Calculated properties

## AgICl (space group C2/m, #12)
r2SCAN+rVV10 results
Q_LSP (−ε′/ε″) at 633 nm: 1.5
solar absorptance at zero transmittance: 60 %
spectral width of the hyperbolic regime: 1.41 eV
interband ε_2 averaged over 800–2500 nm: 19

## SrCaF5 (space group P4/mmm)
DFT (r2SCAN) results
Q_LSP (−ε′/ε″) at 633 nm: 0.16
solar absorptance at zero transmittance: 82 %
visible light transmittance of a 10 nm film: 96 %
spectral width of the hyperbolic regime: 0.10 eV
interband ε_2 averaged over 800–2500 nm: 5.3